First-principles data

Calculations on PbZn3Se2Te2 (Amm2, orthorhombic) with DFT (LDA) yield a unit cell volume of 424.5 Å³ and a number of formula units Z of 2.
Calculations on CsCaHCl2 (P4/mmm, tetragonal) with r2SCAN+rVV10 yield a volume of the conventional unit cell (5 atoms) of 134.2 Å³.
With GAM, we obtain for Au2InBS4 (I-4, tetragonal) a conventional cell volume (16 atoms) of 337.2 Å³.
With r2SCAN+rVV10, we obtain for K2NaLaBr6 (P21/c) a unit-cell volume of 671.6 Å³, a number of atoms in the cell of 20 and a volume per atom of 33.58 Å³.
With DFT (r2SCAN), we obtain for Sn2Si4CGe5 (R3, rhombohedral) a unit cell volume (hexagonal axes) of 761.5 Å³ and a number of atoms in the cell of 36.
Calculations on BiNS2F6 (Cmmm, orthorhombic) with r2SCAN+D3(BJ) yield a volume of the conventional unit cell (20 atoms) of 336.5 Å³.
Calculations on Ba3Sb2P4 (P-1, triclinic) with DFT (r2SCAN) yield a unit cell volume of 584.6 Å³ and a number of formula units Z of 2.
Calculations on Cs2LiGaHF5 (Cm) with DFT-PBEsol yield a unit cell volume (Z = 2) of 334.8 Å³ and a volume per atom of 16.74 Å³.
Calculations on Pt2Sn3 (P63/mmc, hexagonal) with DFT-PBEsol yield a unit cell volume (10 atoms) of 213.7 Å³.
Calculations on Si4SeS (P-1, triclinic) with DFT (LDA) yield a conventional cell volume of 253.0 Å³, a number of atoms in the cell of 12 and a volume per atom of 21.08 Å³.
With r2SCAN+rVV10, we obtain for C10H10N2 (Fdd2, orthorhombic) a volume of the conventional unit cell of 1561 Å³ and a number of formula units Z of 8.
Calculations on Hf2Ti2C3 (R-3m) with DFT-PBEsol yield a unit cell volume (hexagonal axes) of 266.9 Å³, a number of formula units Z of 3 and a volume per atom of 12.71 Å³.
Calculations on KNd(SO4)2·H2O (P21/c, monoclinic) with DFT (r2SCAN) yield a unit cell volume (60 atoms) of 775.2 Å³.
With DFT-PBEsol, we obtain for LuTaS4 (C2/c, monoclinic) a volume of the unit cell of 485.7 Å³ and a number of formula units Z of 4.
With DFT-PBE, we obtain for TaNbP2 (Imm2, orthorhombic) a unit cell volume of 127.4 Å³ and a number of formula units Z of 2.
With DFT (r2SCAN), we obtain for Sc4P3S (I4/mmm, tetragonal) a unit cell volume (16 atoms) of 296.0 Å³ and a volume per atom of 18.50 Å³.
Calculations on Mg3CdSc6Ag2 (I4mm, tetragonal) with DFT-PBEsol yield a unit cell volume of 507.0 Å³ and a number of formula units Z of 2.
With r2SCAN+rVV10, we obtain for HgAuTeI (Pbcm, orthorhombic) a conventional cell volume (16 atoms) of 532.3 Å³.
Calculations on In3Ga2As4Sb (R3m) with DFT (r2SCAN) yield a cell volume (hexagonal axes) of 824.2 Å³ and a number of formula units Z of 3.
With PET-OMat-S (machine-learned potential), we obtain for RbBa2PCl2 (P-6m2, hexagonal) a unit cell volume of 221.0 Å³, a number of atoms in the cell of 6 and a volume per atom of 36.83 Å³.
Calculations on In2Ga2P3Sb (Amm2) with hybrid DFT (HSE06) yield a volume of the conventional unit cell of 400.5 Å³ and a number of atoms in the cell of 16.
With DFT-PBEsol, we obtain for L21 Ni2ZnGe a cell volume V of 187.9 Å³ and a number of formula units Z of 4.
With DFT-PBEsol, we obtain for BiTiF6 (R-3) a cell volume (hexagonal axes, 24 atoms) of 395.4 Å³.
With DFT-PBEsol, we obtain for Gd2MnIr4As3 (P-4m2, tetragonal) a cell volume (10 atoms) of 171.8 Å³ and a volume per atom of 17.18 Å³.
Calculations on SrMgAg2AlIn (C2/m, monoclinic) with hybrid DFT (HSE06) yield a conventional cell volume (24 atoms) of 576.8 Å³ and a volume per atom of 24.03 Å³.
Calculations on Pt2CoGa (I4/mmm, tetragonal) with OFR2 yield a unit cell volume (8 atoms) of 109.9 Å³ and a volume per atom of 13.74 Å³.
Calculations on InGaAlP3 (I4mm, tetragonal) with DFT (r2SCAN) yield a unit-cell volume (Z = 2) of 231.4 Å³.
With DFT-PBEsol, we obtain for SrInSn4 (Immm, orthorhombic) a conventional cell volume of 339.1 Å³ and a number of formula units Z of 2.
Calculations on Eu2CrMnSb4 (Imm2, orthorhombic) with DFT (r2SCAN) yield a unit-cell volume of 422.2 Å³ and a number of atoms in the cell of 16.
With DFT-PBE, we obtain for HfZrSi2N4O2 (P1, triclinic) a cell volume of 144.9 Å³ and a number of formula units Z of 1.
Calculations on Cu2FeAl (Fm-3m, cubic) with EAM (force field) (remark: not the ground state) yield a unit cell volume (16 atoms) of 207.6 Å³.
Calculations on TaSi3C4 (R3m, rhombohedral) with PET-OMAD-S (machine-learned potential) yield a unit-cell volume (hexagonal axes) of 270.6 Å³ and a number of formula units Z of 3.